Simulation summary

Sr10CoFe4Mo5O30 [P-1]
functional: r2SCAN+U
formation enthalpy: -2.54 eV per atom

C<sub>12</sub>H<sub>10</sub>N<sub>2</sub>O<sub>3</sub> [P-1]
functional: r2SCAN+rVV10
formation enthalpy: -0.09 eV per atom

SrSnBi2 [P4/mmm]
functional: r2SCAN+rVV10
formation enthalpy: -0.46 eV per atom

pyrochlore bismuth pyrotitanate
functional: HSE06 hybrid DFT
formation enthalpy: -2.22 eV per atom

olivine lithium manganese phosphate
functional: DFT (PBE)
formation enthalpy: -2.09 eV per atom

FeMgSc<sub>3</sub> [Pmma]
functional: r2SCAN meta-GGA
formation enthalpy: 0.05 eV per atom

NiPd<sub>2</sub>Ti<sub>2</sub> [Cm]
functional: AM05
remark: doubtful: it includes the strain energy of another functional's geometry
formation enthalpy: -0.49 eV per atom

Cu<sub>3</sub>F<sub>12</sub>LaLi<sub>4</sub> [Im-3]
functional: r2SCAN meta-GGA
formation enthalpy: -2.83 eV per atom

HfN<sub>4</sub>Ta<sub>2</sub> [Cmcm]
functional: r2SCAN meta-GGA
formation enthalpy: -1.44 eV per atom

AlCaGa<sub>2</sub> [Cmcm]
functional: r2SCAN meta-GGA
formation enthalpy: -0.38 eV per atom

Pb<sub>5</sub>Se<sub>6</sub> [C2/m]
functional: BLYP
remark: doubtful: it includes the strain energy of another functional's geometry
formation enthalpy: -0.47 eV per atom

Ru<sub>3</sub>TaTi<sub>2</sub> [P4/mmm]
functional: r2SCAN meta-GGA
formation enthalpy: -0.69 eV per atom

BiSb<sub>2</sub>Ti<sub>8</sub> [C2/m]
functional: r2SCAN meta-GGA
formation enthalpy: -0.32 eV per atom

CdHgS<sub>3</sub>Zn [P3m1]
functional: DFT (PBEsol)
formation enthalpy: -0.50 eV per atom

Cr<sub>2</sub>O<sub>8</sub>Sr<sub>3</sub> [R-3m]
functional: HSEsol
formation enthalpy: -2.52 eV per atom

Zn2SnGeO6 [R3]
functional: r2SCAN+rVV10
formation enthalpy: -1.80 eV per atom

carbon dioxide (CO<sub>2</sub>) [P4<sub>2</sub>/mnm]
functional: r2SCAN+rVV10
formation enthalpy: -1.38 eV per atom

Ni<sub>3</sub>Te<sub>4</sub> [R-3m]
functional: vdW-DF2
formation enthalpy: -0.10 eV per atom

AsSe<sub>3</sub>Te [P2<sub>1</sub>/m]
functional: r2SCAN+rVV10
formation enthalpy: 0.01 eV per atom

CsCl-type FeV
functional: RPA@PBEsol
remark: doubtful: it includes the strain energy of another functional's geometry
formation enthalpy: -0.05 eV per atom

CaGeSeO6 [P-31c]
functional: r2SCAN meta-GGA
formation enthalpy: -1.73 eV per atom

Au<sub>3</sub>Ba [Pmmm]
functional: r2SCAN meta-GGA
formation enthalpy: -0.61 eV per atom

C<sub>3</sub>Nb<sub>2</sub>V<sub>2</sub> [C2/m]
functional: HSE06 hybrid DFT
formation enthalpy: -0.73 eV per atom

AlO<sub>2</sub>SY [P4mm]
functional: DFT-LDA
formation enthalpy: -3.13 eV per atom